Simulation summary

When Sc4AsTeSe3 (space group P-1, No. 2) (P-1 configuration, 44% heteroatomic pairs) is calculated with DFT-PBEsol, the V/N is 22.5 Å³ per atom.

When substitutional F on the O site in orthorhombic In2Ba2O5 (growth environment most conducive to this defect, lattice site 8c (0.01, 0.75, 0.25)) is calculated with r²SCAN with HSE06 band edges (remark: further charges may be stable), the defect formation energy at the valence band maximum (q = +1) is -1.25 eV and the defect formation energy at the valence band maximum (q = 0) is 0.92 eV.